Simulation summary

DFT-r2SCAN gives TaSi in P213 an E above hull of 118 meV atom⁻¹, a cohesive energy (E_coh) of 6.77 eV atom⁻¹, a density of states at the Fermi level of 0.30 per eV per atom, a bare electronic specific heat coefficient γ of 1.40 mJ/(mol K²), a mass per unit volume of 11 g/cm3 and a ΔEf with SOC of -0.470 eV atom⁻¹.
DFT-r2SCAN predicts that V6FeGa in Amm2 has an E above hull of 71 meV atom⁻¹, a cohesive energy (E_coh) of 4.55 eV atom⁻¹, a density of states at the Fermi level of 0.78 per eV per atom, a bare electronic specific heat coefficient γ of 14.72 mJ/(mol K²) and a mass per unit volume of 6.82 g/cm3.
r²SCAN+rVV10 gives Sc2SeBr2 in R-3m an E above hull of 0.0 meV atom⁻¹, a cohesive energy (E_coh) of 4.65 eV atom⁻¹, a density of states at the Fermi level of 0.47 per eV per atom, a bare electronic specific heat coefficient γ of 5.50 mJ/(mol K²) and a mass per unit volume of 4.54 g/cm3.
DFT-r2SCAN gives Sr2ScAu3Sn4 in P-4m2 an E above hull of 94 meV atom⁻¹, a cohesive energy (E_coh) of 3.74 eV atom⁻¹, a density of states at the Fermi level of 0.34 per eV per atom, a bare electronic specific heat coefficient γ of 8.1 mJ/(mol K²), a mass per unit volume of 8.34 g/cm3 and a ΔEf with SOC of -0.660 eV atom⁻¹.
DFT-r2SCAN gives Au4HgP10 in R3m an E above hull of 72 meV atom⁻¹, a cohesive energy (E_coh) of 3.25 eV atom⁻¹, a density of states at the Fermi level of 0.44 per eV per atom, a bare electronic specific heat coefficient γ of 15.6 mJ/(mol K²), a mass per unit volume of 7.41 g/cm3 and a ΔEf with SOC of -0.070 eV atom⁻¹.
DFT-r2SCAN predicts that Mg8RhGe2 in C2/m has an E above hull of 84 meV atom⁻¹, a cohesive energy (E_coh) of 2.69 eV atom⁻¹, a density of states at the Fermi level of 0.21 per eV per atom, a bare electronic specific heat coefficient γ of 5.5 mJ/(mol K²) and a mass per unit volume of 3.45 g/cm3.
DFT-r2SCAN gives Y5Rh2Ga in I4/mcm an E above hull of 30 meV atom⁻¹, a cohesive energy (E_coh) of 4.96 eV atom⁻¹, a density of states at the Fermi level of 0.83 per eV per atom, a bare electronic specific heat coefficient γ of 15.60 mJ/(mol K²) and a mass per unit volume of 6.11 g/cm3.
DFT-r2SCAN predicts that Sc6Ir5Al in Immm has an E above hull of 29 meV atom⁻¹, a cohesive energy (E_coh) of 6.30 eV atom⁻¹, a density of states at the Fermi level of 0.13 per eV per atom, a bare electronic specific heat coefficient γ of 3.7 mJ/(mol K²), a mass per unit volume of 10.28 g/cm3 and a ΔEf with SOC of -1.005 eV atom⁻¹.
DFT-r2SCAN gives CeTbEr2N4 in P2/m an E above hull of 21 meV atom⁻¹, a density of states at the Fermi level of 0.39 per eV per atom, a bare electronic specific heat coefficient γ of 7.36 mJ/(mol K²), a mass per unit volume of 9.69 g/cm3 and a μ_tot (excl. Tb 4f and Er 4f moments) of 0.00 μB per formula unit.
DFT-r2SCAN gives MnRuSi2 in P4/mmm an E above hull of 129 meV atom⁻¹, a cohesive energy (E_coh) of 5.12 eV atom⁻¹, a density of states at the Fermi level of 0.42 per eV per atom, a bare electronic specific heat coefficient γ of 3.96 mJ/(mol K²) and a mass per unit volume of 7.67 g/cm3.
DFT-r2SCAN predicts that BaCuSn4 in Cmcm has an E above hull of 99 meV atom⁻¹, a cohesive energy (E_coh) of 3.42 eV atom⁻¹, a density of states at the Fermi level of 0.41 per eV per atom, a bare electronic specific heat coefficient γ of 5.76 mJ/(mol K²), a mass per unit volume of 6.97 g/cm3 and a ΔEf with SOC of -0.252 eV atom⁻¹.
DFT-r2SCAN gives Y3Mg3RhCuGa in P-6 an E above hull of 17 meV atom⁻¹, a cohesive energy (E_coh) of 3.78 eV atom⁻¹, a density of states at the Fermi level of 0.73 per eV per atom, a bare electronic specific heat coefficient γ of 15.48 mJ/(mol K²) and a mass per unit volume of 4.93 g/cm3.
DFT-r2SCAN gives Ba6IrF in R-3 an E above hull of 105 meV atom⁻¹, a cohesive energy (E_coh) of 3.36 eV atom⁻¹, a density of states at the Fermi level of 0.52 per eV per atom, a bare electronic specific heat coefficient γ of 9.76 mJ/(mol K²), a mass per unit volume of 4.69 g/cm3 and a ΔEf with SOC of -0.816 eV atom⁻¹.
DFT-r2SCAN gives zirconium disilicide (ZrSi2) in Pnma an E above hull of 64 meV atom⁻¹, a cohesive energy (E_coh) of 5.60 eV atom⁻¹, a density of states at the Fermi level of 0.13 per eV per atom, a bare electronic specific heat coefficient γ of 0.93 mJ/(mol K²) and a mass per unit volume of 4.80 g/cm3. In the lab, ZrSi2 (phase not stated) shows a density of 4.88 g/cm³ (orthorhombic).
DFT-r2SCAN predicts that LaPdPt4 in P-6m2 has an E above hull of 0.0 meV atom⁻¹, a cohesive energy (E_coh) of 5.93 eV atom⁻¹, a density of states at the Fermi level of 0.62 per eV per atom, a bare electronic specific heat coefficient γ of 8.76 mJ/(mol K²), a mass per unit volume of 15.28 g/cm3 and a ΔEf with SOC of -0.787 eV atom⁻¹.
DFT-r2SCAN predicts that Co13Pt3 in P-6m2 has an E above hull of 40 meV atom⁻¹, a cohesive energy (E_coh) of 4.95 eV atom⁻¹, a density of states at the Fermi level of 0.82 per eV per atom, a bare electronic specific heat coefficient γ of 31.0 mJ/(mol K²), a mass per unit volume of 11.95 g/cm3 and a ΔEf with SOC of -0.046 eV atom⁻¹.
DFT-r2SCAN gives BaPt6B2 in P6/mmm an E above hull of 0.0 meV atom⁻¹, a cohesive energy (E_coh) of 5.94 eV atom⁻¹, a density of states at the Fermi level of 0.27 per eV per atom, a bare electronic specific heat coefficient γ of 5.67 mJ/(mol K²), a mass per unit volume of 14.18 g/cm3 and a ΔEf with SOC of -0.509 eV atom⁻¹.
DFT-r2SCAN gives MnFe in Pmmn an E above hull of 48 meV atom⁻¹, a cohesive energy (E_coh) of 3.90 eV atom⁻¹, a density of states at the Fermi level of 0.41 per eV per atom, a bare electronic specific heat coefficient γ of 1.92 mJ/(mol K²) and a mass per unit volume of 7.32 g/cm3.
DFT-r2SCAN predicts that ordered LaGa0.5Al0.5 in P4/mmm has an E above hull of 78 meV atom⁻¹, a cohesive energy (E_coh) of 4.07 eV atom⁻¹, a density of states at the Fermi level of 0.34 per eV per atom, a bare electronic specific heat coefficient γ of 1.62 mJ/(mol K²) and a mass per unit volume of 5.70 g/cm3.
DFT-r2SCAN predicts that Y2Rh4ZnGe3 in P-4m2 has an E above hull of 35 meV atom⁻¹, a cohesive energy (E_coh) of 5.19 eV atom⁻¹, a density of states at the Fermi level of 0.64 per eV per atom, a bare electronic specific heat coefficient γ of 15.1 mJ/(mol K²) and a mass per unit volume of 8.31 g/cm3.
DFT-r2SCAN gives La5Ge2Si in I4/mcm an E above hull of 43 meV atom⁻¹, a cohesive energy (E_coh) of 4.76 eV atom⁻¹, a density of states at the Fermi level of 0.70 per eV per atom, a bare electronic specific heat coefficient γ of 13.28 mJ/(mol K²) and a mass per unit volume of 6.26 g/cm3.
r²SCAN+rVV10 gives Sr2Ag3InSb4 in P-4m2 an E above hull of 118 meV atom⁻¹, a cohesive energy (E_coh) of 3.17 eV atom⁻¹, a density of states at the Fermi level of 0.20 per eV per atom, a bare electronic specific heat coefficient γ of 4.7 mJ/(mol K²), a mass per unit volume of 6.70 g/cm3 and a ΔEf with SOC of -0.443 eV atom⁻¹.
r²SCAN+rVV10 gives Ba3NiAu in C2/m an E above hull of 45 meV atom⁻¹, a cohesive energy (E_coh) of 3.35 eV atom⁻¹, a density of states at the Fermi level of 0.79 per eV per atom, a bare electronic specific heat coefficient γ of 9.35 mJ/(mol K²), a mass per unit volume of 5.64 g/cm3 and a ΔEf with SOC of -0.271 eV atom⁻¹.
DFT-r2SCAN predicts that Y2Pd4AlSn in P-3m1 has an E above hull of 43 meV atom⁻¹, a cohesive energy (E_coh) of 4.86 eV atom⁻¹, a density of states at the Fermi level of 0.57 per eV per atom, a bare electronic specific heat coefficient γ of 10.80 mJ/(mol K²), a mass per unit volume of 7.98 g/cm3 and a ΔEf with SOC of -0.921 eV atom⁻¹.